* AgCo2Br6 (space group C2/c): r²SCAN+U+rVV10 conventional cell volume 996.5 Å³, number of atoms in the cell 36, volume per atom 27.68 Å³
* LaIr2Si2 (space group Fmmm): DFT (PBEsol) (remark: doubtful: it relaxed to a cell whose proportions differ from the given one's by over 8%) unit cell volume (Z = 4) 344.9 Å³
* LiCuB2Si2 (space group P-3m1): DFT (PBEsol) unit-cell volume 72.13 Å³, number of formula units Z 1
* MgCd3Zn2O6 (space group P3m1): DFT (PBEsol) unit cell volume (Z = 1) 167.9 Å³
* SnIF (space group Pnma): r²SCAN+rVV10 unit cell volume 319.7 Å³, number of atoms in the cell 12
* LiPd (space group P-6m2): DFT (PBEsol) cell volume V 27.00 Å³, number of atoms in the cell 2
* zincblende CuCl (space group F-43m): r²SCAN+rVV10 unit cell volume (8 atoms) 150.9 Å³
* Fe2Co4GaSi (space group P4/mmm): r2SCAN meta-GGA unit cell volume (8 atoms) 89.12 Å³, volume per atom 11.14 Å³
* CsKRb2Mg4Sb4 (space group I4mm): DFT (PBEsol) volume of the unit cell (24 atoms) 801.0 Å³
* YNi5Al7 (space group Imm2): r2SCAN meta-GGA volume of the conventional unit cell (26 atoms) 358.0 Å³
* SrMgSi4O10 (space group P4/ncc): r2SCAN meta-GGA volume of the unit cell (64 atoms) 865.3 Å³
* KHClI (space group Pm): DFT-LDA cell volume V 129.2 Å³, number of atoms in the cell 4, volume per atom 32.31 Å³
* Tl4SrHgS4 (space group R-3m): r²SCAN+rVV10 cell volume V (hexagonal axes, Z = 3) 823.2 Å³
* Ga2PAs (space group P3m1): DFT (PBEsol) unit cell volume (8 atoms) 170.7 Å³
* KCuThS3 (space group Cmcm): r²SCAN+rVV10 unit cell volume 586.6 Å³, number of formula units Z 4
* Ge3C (space group P-4m2): DFT-LDA conventional cell volume (Z = 1) 67.08 Å³, volume per atom 16.77 Å³
* ZrBr2 (space group R-3): DFT (PBEsol) conventional cell volume (hexagonal axes) 1449 Å³, number of formula units Z 18
* hcp Sc (space group P63/mmc): DFT (PBE) volume of the unit cell (2 atoms) 49.11 Å³
* LiNbO3 (space group R3m): DFT (PBE) unit cell volume (hexagonal axes) 190.2 Å³, number of formula units Z 3
* RbNaTeF6 (space group P312): r2SCAN meta-GGA unit cell volume (Z = 1) 177.7 Å³
* BaCdVO4 (space group I4mm): CHGNet 0.3.0 (machine-learned potential) unit cell volume (Z = 2) 197.6 Å³, volume per atom 14.11 Å³
* Nb6InAl (space group Pm-3): r2SCAN meta-GGA unit cell volume 144.4 Å³, number of formula units Z 1
* low tridymite (SiO2) (space group Cc): r2SCAN meta-GGA unit cell volume (Z = 48) 2130 Å³, volume per atom 14.79 Å³
* Ti4NbN5 (space group I4/mmm): r2SCAN meta-GGA unit cell volume (Z = 2) 196.0 Å³
* Na2PtS3 (space group C2/m): r2SCAN meta-GGA unit-cell volume (Z = 4) 459.8 Å³, volume per atom 19.16 Å³
* BaSrV2O6 (space group P4/mmm): r2SCAN meta-GGA unit cell volume 117.6 Å³, number of formula units Z 1
* In2GeSe (space group I41/amd): r²SCAN+rVV10 conventional cell volume 375.8 Å³, number of formula units Z 4, volume per atom 23.49 Å³
* C2H7N (space group P21/c): r²SCAN+rVV10 unit cell volume (Z = 4) 285.6 Å³
* CaPdBi2 (space group P4/nmm): r2SCAN meta-GGA unit-cell volume (Z = 2) 210.2 Å³, volume per atom 26.28 Å³
* SrWN3 (space group C2/c): r²SCAN+rVV10 unit cell volume 640.0 Å³, number of formula units Z 8
* Mn2CoZnC (space group P4/mmm): DFT-LDA (remark: doubtful) unit cell volume (Z = 1) 51.00 Å³, volume per atom 10.20 Å³
* FeNiF4 (space group Cmmm): PET-OMat-S (machine-learned potential) cell volume (12 atoms) 145.9 Å³, volume per atom 12.16 Å³